crystal  symmetry  case  method  result
Tl3Ac2PuS6  C2/m, No. 12  -  HSE06  calculated least direct gap 2.97 eV
La2MgPt3Sn4  P-4m2, No. 115  -  r2SCAN  mean Bader basin volume (La) 23.4 Å³; mean Bader basin volume (Mg) 6.6 Å³; mean Bader basin volume (Pt) 27.5 Å³; mean Bader basin volume (Sn) 24.0 Å³
Cs2CuBr7  I4/mmm, No. 139  -  r²SCAN+rVV10  electron mass (in the ab plane) 0.20 m_e
double perovskite Ba2FeMoO6  -  -2.4% biaxial strain in the (110) plane, other dimensions held  PBEsol+DMFT  largest lasting moment of a d shell in the paramagnet 4.702 μB; largest instantaneous moment of a d shell 4.732 μB